MgZnTeSe (space group R3m) | DD-RSH-CAM with spin-orbit coupling | theoretical difference between the lowest direct and fundamental band gaps (E$_{dir}$ − E$_g$) in DD-RSH-CAM 0.00 eV
ZnGa$_2$HfN$_4$ (space group Pmn2$_1$, #31) | DD-RSH-CAM with spin-orbit coupling | theoretical difference between the lowest direct and fundamental band gaps (E$_{dir}$ − E$_g$) in DD-RSH-CAM 0.44 eV
dipotassium tungstate (K$_2$WO$_4$) (space group C2/m, #12) | DD-RSH-CAM with spin-orbit coupling | theoretical difference between the lowest direct and fundamental band gaps (E$_{dir}$ − E$_g$) in DD-RSH-CAM 0.22 eV
CdZnS$_2$ (space group P-4m2, #115) | DD-RSH-CAM with spin-orbit coupling | theoretical difference between the lowest direct and fundamental band gaps (E$_{dir}$ − E$_g$) in DD-RSH-CAM 0.00 eV
CaGa2Te4 (space group Cccm) | DD-RSH-CAM with spin-orbit coupling | theoretical difference between the lowest direct and fundamental band gaps (E$_{dir}$ − E$_g$) in DD-RSH-CAM 0.27 eV
YGaO$_3$ (space group R-3, #148) | DD-RSH-CAM with spin-orbit coupling | theoretical difference between the lowest direct and fundamental band gaps (E$_{dir}$ − E$_g$) in DD-RSH-CAM 0.28 eV
LaMoN$_3$ (space group P31c, #159) | DD-RSH-CAM with spin-orbit coupling | theoretical difference between the lowest direct and fundamental band gaps (E$_{dir}$ − E$_g$) in DD-RSH-CAM 0.12 eV
Sb$_2$OF$_8$ (space group C2/c, #15) | DD-RSH-CAM with spin-orbit coupling | theoretical difference between the lowest direct and fundamental band gaps (E$_{dir}$ − E$_g$) in DD-RSH-CAM 0.02 eV